- film of zinc-blende BeTe(110) on rhombohedral KLaS₂(101̄4): r2SCAN+rVV10 with HSE06 band edges barrier height for holes going from BeTe to KLaS₂ 0.88 eV, barrier height for electrons going from KLaS₂ to BeTe -0.18 eV
- film of cubic C(100) on orthorhombic SrZrO₃(101), fit 2: r2SCAN+rVV10 with HSE06 band edges barrier height for holes going from C to SrZrO₃ 2.28 eV, barrier height for electrons going from SrZrO₃ to C 2.29 eV
- film of cubic InP(111)A on cubic GaAs(111)B, fit 3: r2SCAN+rVV10 (remark: not checked against measurements) barrier height for holes going from InP to GaAs -0.23 eV, barrier height for electrons going from GaAs to InP -0.10 eV [measured: the interface of InP with GaAs: conduction band offset = 0.43 eV (in size)]
- R-3c AlF3(10-14) on P21/c As2S3(010): r2SCAN+rVV10 with HSE06 band edges barrier height for holes going from AlF₃ to As₂S₃ -7.23 eV, barrier height for electrons going from As₂S₃ to AlF₃ 0.81 eV
- film of monoclinic Cu₂SiSe₃(010) on rhombohedral BaTiO₃(112̄0): r2SCAN+rVV10 with HSE06 band edges barrier height for holes going from Cu₂SiSe₃ to BaTiO₃ 3.14 eV, barrier height for electrons going from BaTiO₃ to Cu₂SiSe₃ 0.89 eV
- film of rutile CoF₂(110) on tetragonal AgAlS₂(110): r2SCAN+rVV10 with HSE06 band edges barrier height for holes going from CoF₂ to AgAlS₂ -1.17 eV, barrier height for electrons going from AgAlS₂ to CoF₂ 0.61 eV
- film of cubic Si(110) on tetragonal AlInP₂(112) [zincblende (110)], fit 2: r2SCAN+rVV10 (remark: not checked against measurements) barrier height for holes going from Si to AlInP₂ 0.35 eV, barrier height for electrons going from AlInP₂ to Si -0.71 eV
- film of tetragonal BiOCl(001) on cubic NaCl(100), fit 2: r2SCAN+rVV10 with HSE06 band edges barrier height for holes going from BiOCl to NaCl -0.850 eV, barrier height for electrons going from NaCl to BiOCl -4.17 eV
- film of monoclinic ScNbO₄(110) on cubic PbSe(110): r2SCAN+rVV10 with HSE06 band edges barrier height for holes going from ScNbO₄ to PbSe -3.63 eV
- Pm-3m CsPbBr3(100) on P4mm BaTiO3(100): r2SCAN+rVV10 with HSE06 band edges barrier height for holes going from CsPbBr₃ to BaTiO₃ 3.02 eV, barrier height for electrons going from BaTiO₃ to CsPbBr₃ 0.761 eV
- film of 2H-AgAlO₂(101̄0) on cubic ZnGa₂O₄(100): r2SCAN+rVV10 with HSE06 band edges barrier height for holes going from AgAlO₂ to ZnGa₂O₄ 1.53 eV, barrier height for electrons going from ZnGa₂O₄ to AgAlO₂ -0.01 eV
- film of orthorhombic InS(101) on trigonal PtS₂(0001): r2SCAN+rVV10 with HSE06 band edges barrier height for holes going from InS to PtS₂ 0.08 eV, barrier height for electrons going from PtS₂ to InS 0.76 eV
- P-3m1 SrMg2Bi2(0001) on Pnnm CaBr2(100), fit 2: r2SCAN+rVV10 with HSE06 band edges barrier height for holes going from SrMg₂Bi₂ to CaBr₂ 3.48 eV, barrier height for electrons going from CaBr₂ to SrMg₂Bi₂ -1.84 eV
- film of cuprite Cu₂O(110) on zinc-blende ZnTe(110): r2SCAN+rVV10 with HSE06 band edges barrier height for holes going from Cu₂O to ZnTe 0.02 eV, barrier height for electrons going from ZnTe to Cu₂O -0.06 eV
- film of tetragonal K₂HgO₂(001) on cubic SiGe(110): r2SCAN+rVV10 with HSE06 band edges barrier height for holes going from K₂HgO₂ to SiGe -0.715 eV, barrier height for electrons going from SiGe to K₂HgO₂ 1.56 eV
- film of tetragonal Cu₂WS₄(001) on TiO₂(112) [I4₁/amd]: r2SCAN+rVV10 with HSE06 band edges barrier height for holes going from Cu₂WS₄ to TiO₂ 1.91 eV, barrier height for electrons going from TiO₂ to Cu₂WS₄ 0.62 eV
- I-42d CuAlSe2(101) on I-42d AgGaS2(101): r2SCAN+rVV10 with dielectric-dependent hybrid r2SCAN band edges (remark: not checked against measurements) barrier height for holes going from CuAlSe₂ to AgGaS₂ 0.73 eV, barrier height for electrons going from AgGaS₂ to CuAlSe₂ 0.64 eV
- film of tetragonal CdZnTe₂(100) [zincblende (110)] on tetragonal CuGaS₂(110), fit 2: r2SCAN+rVV10 with HSE06 band edges barrier height for holes going from CdZnTe₂ to CuGaS₂ 0.384 eV, barrier height for electrons going from CuGaS₂ to CdZnTe₂ -0.270 eV
- film of orthorhombic LaCrO₃(100) on cubic SrTiO₃(110): r2SCAN+rVV10 with HSE06 band edges barrier height for holes going from LaCrO₃ to SrTiO₃ 0.686 eV, barrier height for electrons going from SrTiO₃ to LaCrO₃ 1.76 eV
- film of monoclinic Ag₂SiS₃(101̄) on hexagonal BN(0001): r2SCAN+rVV10 with HSE06 band edges barrier height for holes going from Ag₂SiS₃ to BN 0.47 eV, barrier height for electrons going from BN to Ag₂SiS₃ -2.54 eV
- film of cubic GaAs(100) on monoclinic HfSe₃(001): r2SCAN+rVV10 with HSE06 band edges barrier height for holes going from GaAs to HfSe₃ 0.387 eV, barrier height for electrons going from HfSe₃ to GaAs 0.866 eV
- film of tetragonal InGaP₂(100) [zincblende (110)] on tetragonal AlGaAs₂(100) [zincblende (110)]: r2SCAN+rVV10 (remark: not checked against measurements) barrier height for holes going from InGaP₂ to AlGaAs₂ -0.07 eV, barrier height for electrons going from AlGaAs₂ to InGaP₂ -0.06 eV
- film of rhombohedral Ba₃W₂O₉(112̄0) on trigonal Te(101̄0): r2SCAN+rVV10 with HSE06 band edges barrier height for holes going from Ba₃W₂O₉ to Te -1.61 eV, barrier height for electrons going from Te to Ba₃W₂O₉ 2.90 eV
- film of orthorhombic SrCaSi(101) on tetragonal RbAlF₄(100): r2SCAN+rVV10 with HSE06 band edges barrier height for holes going from SrCaSi to RbAlF₄ 7.76 eV, barrier height for electrons going from RbAlF₄ to SrCaSi -1.05 eV